Calculated properties

| Crystal | Space group | Functional | Remark | Result |
|---|---|---|---|---|
| V6ZnGa2 | P-1 | DFT-r2SCAN | - | energy above hull 118 meV/atom; cohesive energy 4.04 eV/atom; states at Fermi level 0.53 per eV per atom; unenhanced Sommerfeld coefficient 11.34 mJ/(mol K²); density 6.77 g/cm³ |
| Pd8Al2Ge | C2/m | DFT-r2SCAN | - | energy above hull 33 meV/atom; cohesive energy 4.58 eV/atom; states at Fermi level 0.40 per eV per atom; unenhanced Sommerfeld coefficient 10.2 mJ/(mol K²); density 9.93 g/cm³ |
| BaPdAuSn2 | P4/nmm | DFT-r2SCAN | - | energy above hull 0.0 meV/atom; cohesive energy 3.92 eV/atom; states at Fermi level 0.49 per eV per atom; unenhanced Sommerfeld coefficient 5.85 mJ/(mol K²); density 8.83 g/cm³; formation energy with spin-orbit coupling -0.704 eV/atom |
| La2Y3Sn4 | P21/c | DFT-r2SCAN | - | energy above hull 0.0 meV/atom; cohesive energy 4.65 eV/atom; states at Fermi level 0.52 per eV per atom; unenhanced Sommerfeld coefficient 11.07 mJ/(mol K²); density 6.24 g/cm³; formation energy with spin-orbit coupling -0.961 eV/atom |
| HfZrCoCu | F-43m | DFT-r2SCAN | - | energy above hull 72 meV/atom; cohesive energy 5.38 eV/atom; states at Fermi level 0.60 per eV per atom; unenhanced Sommerfeld coefficient 5.60 mJ/(mol K²); density 9.78 g/cm³; formation energy with spin-orbit coupling -0.220 eV/atom |
| Hf4Nb2Ga3C3 | C2/c | DFT-r2SCAN | - | energy above hull 13 meV/atom; cohesive energy 6.59 eV/atom; states at Fermi level 0.34 per eV per atom; unenhanced Sommerfeld coefficient 9.6 mJ/(mol K²); density 10.21 g/cm³; formation energy with spin-orbit coupling -0.788 eV/atom |
| Mg5Ga6 | P63/mcm | DFT-r2SCAN | - | energy above hull 68 meV/atom; cohesive energy 2.42 eV/atom; states at Fermi level 0.36 per eV per atom; unenhanced Sommerfeld coefficient 9.2 mJ/(mol K²); density 4.22 g/cm³ |
| Nb3CuN | Cmcm | DFT-r2SCAN | - | energy above hull 69 meV/atom; cohesive energy 6.18 eV/atom; states at Fermi level 0.65 per eV per atom; unenhanced Sommerfeld coefficient 7.65 mJ/(mol K²); density 8.38 g/cm³ |
| Ti4CuZnN2 | P-6m2 | DFT-r2SCAN | - | energy above hull 79 meV/atom; cohesive energy 5.27 eV/atom; states at Fermi level 0.49 per eV per atom; unenhanced Sommerfeld coefficient 9.20 mJ/(mol K²); density 5.69 g/cm³ |
| Y2Ga6Al | P-3m1 | DFT-r2SCAN | - | energy above hull 12 meV/atom; cohesive energy 3.72 eV/atom; states at Fermi level 0.29 per eV per atom; unenhanced Sommerfeld coefficient 6.03 mJ/(mol K²); density 6.11 g/cm³ |
| LiNdSn | P63mc | DFT-r2SCAN | 4f levels left out | energy above hull 0.0 meV/atom; states at Fermi level 0.17 per eV per atom; unenhanced Sommerfeld coefficient 1.17 mJ/(mol K²); density 5.92 g/cm³; formation energy with spin-orbit coupling -0.772 eV/atom |
| Sr2Ir2Zn3 | C2/m | DFT-r2SCAN | - | energy above hull 9 meV/atom; cohesive energy 3.55 eV/atom; states at Fermi level 0.44 per eV per atom; unenhanced Sommerfeld coefficient 7.21 mJ/(mol K²); density 8.45 g/cm³; formation energy with spin-orbit coupling -0.352 eV/atom |
| Pd3IrTe8 | C2/m | r²SCAN+rVV10 | - | energy above hull 2 meV/atom; cohesive energy 3.76 eV/atom; states at Fermi level 0.31 per eV per atom; unenhanced Sommerfeld coefficient 8.8 mJ/(mol K²); density 8.64 g/cm³; formation energy with spin-orbit coupling -0.342 eV/atom |
| Ti2CuAl | P4/mmm | DFT-r2SCAN | - | energy above hull 38 meV/atom; cohesive energy 4.50 eV/atom; states at Fermi level 0.53 per eV per atom; unenhanced Sommerfeld coefficient 5.04 mJ/(mol K²); density 5.10 g/cm³ |
| Ba2CaAg3Bi4 | P-4m2 | r²SCAN+rVV10 | - | energy above hull 32 meV/atom; cohesive energy 3.28 eV/atom; states at Fermi level 0.13 per eV per atom; unenhanced Sommerfeld coefficient 3.1 mJ/(mol K²); density 7.99 g/cm³; formation energy with spin-orbit coupling -0.619 eV/atom |
| SrRh2InSi | P4/nmm | DFT-r2SCAN | - | energy above hull 14 meV/atom; cohesive energy 4.75 eV/atom; states at Fermi level 0.39 per eV per atom; unenhanced Sommerfeld coefficient 4.60 mJ/(mol K²); density 7.46 g/cm³ |
| Mg4Au5Bi | P4/mmm | DFT-r2SCAN | - | energy above hull 49 meV/atom; cohesive energy 3.09 eV/atom; states at Fermi level 0.29 per eV per atom; unenhanced Sommerfeld coefficient 6.8 mJ/(mol K²); density 11.36 g/cm³; formation energy with spin-orbit coupling -0.455 eV/atom |
| Sr2PdPtN2 | Pmmm | DFT-r2SCAN | - | energy above hull 25 meV/atom; cohesive energy 4.54 eV/atom; states at Fermi level 0.37 per eV per atom; unenhanced Sommerfeld coefficient 5.16 mJ/(mol K²); density 7.43 g/cm³; formation energy with spin-orbit coupling -0.709 eV/atom |
| Mn2Zn | I4/mmm | DFT-r2SCAN | - | energy above hull 0.0 meV/atom; cohesive energy 2.74 eV/atom; states at Fermi level 0.63 per eV per atom; unenhanced Sommerfeld coefficient 4.44 mJ/(mol K²); density 6.80 g/cm³ |
| TaMo7 | Pmmm | DFT-r2SCAN | - | energy above hull 5 meV/atom; cohesive energy 5.99 eV/atom; states at Fermi level 0.49 per eV per atom; unenhanced Sommerfeld coefficient 9.20 mJ/(mol K²); density 11.12 g/cm³; formation energy with spin-orbit coupling -0.069 eV/atom |
| ordered CuGe0.5Si0.5Te2 | Fmm2 | r²SCAN+rVV10 | - | energy above hull 107 meV/atom; cohesive energy 3.39 eV/atom; states at Fermi level 0.03 per eV per atom; unenhanced Sommerfeld coefficient 0.28 mJ/(mol K²); density 5.66 g/cm³; formation energy with spin-orbit coupling 0.011 eV/atom |
| Er3Pd20P6 | Fm-3m | DFT-r2SCAN | - | energy above hull 0.0 meV/atom; states at Fermi level 0.42 per eV per atom; unenhanced Sommerfeld coefficient 28.4 mJ/(mol K²); density 10.43 g/cm³ |
| La3RuGa | Pnma | DFT-r2SCAN | - | energy above hull 0.0 meV/atom; cohesive energy 4.67 eV/atom; states at Fermi level 0.62 per eV per atom; unenhanced Sommerfeld coefficient 7.30 mJ/(mol K²); density 6.89 g/cm³ |
| NaV2Cl8 | C2/m | r²SCAN+U+rVV10 | - | energy above hull 99 meV/atom; states at Fermi level 0.42 per eV per atom; unenhanced Sommerfeld coefficient 10.8 mJ/(mol K²); density 2.20 g/cm³ |